DFT results

rVV10 run on CSe2 [P42/mnm], at 2 GPa, started as P41212 finished: relative enthalpy ΔH vs. the P42/mnm polymorph = -2.85 meV per atom